r2SCAN+rVV10 run on hexacelsian (Al2BaO8Si2) (space group P-3) finished: unit cell volume = 188.2 Å³, number of atoms in the cell = 13
r2SCAN+U run on Mn2Ni3O24P6Ti (space group P1) finished: unit-cell volume = 422.6 Å³, number of atoms in the cell = 36, volume per atom = 11.74 Å³